Simulation summary

## GaNV2 [#166]
PBEsol+DMFT results
Sommerfeld coefficient γ: 11.252 mJ/(mol K²)

## GeNi5 [#65]
PBEsol+DMFT results
Sommerfeld coefficient γ: 31.752 mJ/(mol K²)

## Co3MnPd [#44], -2.4% biaxial strain in the (010) plane
PBEsol+DMFT results
Sommerfeld coefficient γ: 54.75 mJ/(mol K²)

## Hf2NiSi4Ta [#25]
PBEsol+DMFT results
Sommerfeld coefficient γ: 10.624 mJ/(mol K²)

## AuNi2Si [#140]
PBEsol+DMFT results
Sommerfeld coefficient γ: 6.416 mJ/(mol K²)

## Ir2Co2SiGe [P4mm], 1 + 1 superlattice
PBEsol+DMFT results
Sommerfeld coefficient γ: 24.348 mJ/(mol K²)

## Li2O3Ru [#71]
PBEsol+DMFT results
Sommerfeld coefficient γ: 26.700 mJ/(mol K²)

## HfNbSe3Te [#6]
PBEsol+DMFT results
Sommerfeld coefficient γ: 8.460 mJ/(mol K²)

## NbPdTi2 [#225]
PBEsol+DMFT results
Sommerfeld coefficient γ: 14.168 mJ/(mol K²)

## MoAlSb [I4mm]
PBEsol+DMFT results
Sommerfeld coefficient γ: 0.966 mJ/(mol K²)

## Pt2NiIn [P4/mmm]
PBEsol+DMFT results
Sommerfeld coefficient γ: 23.316 mJ/(mol K²)

## MgO4Ti2 [#63], +3% biaxial strain in the (001) plane
PBEsol+DMFT results
Sommerfeld coefficient γ: 9.975 mJ/(mol K²)

## Fe3PbSb2 [#187]
PBEsol+DMFT results
Sommerfeld coefficient γ: 247.74 mJ/(mol K²)

## B4VZr [#191]
PBEsol+DMFT results
Sommerfeld coefficient γ: 5.136 mJ/(mol K²)

## BaKO6Ru2 [#47]
PBEsol+DMFT results
Sommerfeld coefficient γ: 58.83 mJ/(mol K²)

## MoCr4In [F-43m]
PBEsol+DMFT results
Sommerfeld coefficient γ: 12.156 mJ/(mol K²)

## LiP2Pd2Sm [#164], -1.2% uniaxial strain along [1-100]
PBEsol+DMFT results
Sommerfeld coefficient γ: 6.492 mJ/(mol K²)

## AgF6NiRb2 [#225]
PBEsol+DMFT results
Sommerfeld coefficient γ: 44.20 mJ/(mol K²)

## MoP2 [#36], -2% biaxial strain in the (100) plane
PBEsol+DMFT results
Sommerfeld coefficient γ: 1.449 mJ/(mol K²)

## CoNi3Cu2, (0001) film, about 12 Å thick, with Ru for the outermost Ni
PBEsol+DMFT results
Sommerfeld coefficient γ: 76.62 mJ/(mol K²)

## AlCo8 (110) surface [#139], 10.5 Å film
PBEsol+DMFT results
Sommerfeld coefficient γ: 242.82 mJ/(mol K²)

## NbP2Sc [#166]
PBEsol+DMFT results
Sommerfeld coefficient γ: 4.120 mJ/(mol K²)

## CoFe [#12], -1.5% biaxial strain in the (001) plane
PBEsol+DMFT results
Sommerfeld coefficient γ: 13.126 mJ/(mol K²)

## W2Mo [Cmcm], (001) surface, 4.5 Å film
PBEsol+DMFT results
Sommerfeld coefficient γ: 6.291 mJ/(mol K²)

## YFe2GeSi [I4mm]
PBEsol+DMFT results
Sommerfeld coefficient γ: 16.910 mJ/(mol K²)

## Ni6PdPt5 [#71]
PBEsol+DMFT results
Sommerfeld coefficient γ: 91.18 mJ/(mol K²)

## AgAl3Co2 [#123]
PBEsol+DMFT results
Sommerfeld coefficient γ: 10.416 mJ/(mol K²)

## Au5Ni4 [#139], on the lattice of Pd4Au5
PBEsol+DMFT results
Sommerfeld coefficient γ: 69.480 mJ/(mol K²)

## NbPd [#123]
PBEsol+DMFT results
Sommerfeld coefficient γ: 4.200 mJ/(mol K²)

## RuSc6Se2 [#189]
PBEsol+DMFT results
Sommerfeld coefficient γ: 17.559 mJ/(mol K²)

## Co6LuScTi4 [#139], at 2.5 GPa
PBEsol+DMFT results
Sommerfeld coefficient γ: 50.80 mJ/(mol K²)

## Co2CsP2 [#139], +1.6% uniaxial strain along [001], other dimensions held
PBEsol+DMFT results
Sommerfeld coefficient γ: 6.935 mJ/(mol K²)